Calculated properties

Task: estimate the GFN1-xTB (tight binding) result for Ru7Co (Im-3m).
Answer: lowest optical phonon at the zone centre (negative if imaginary) -259.7 cm⁻¹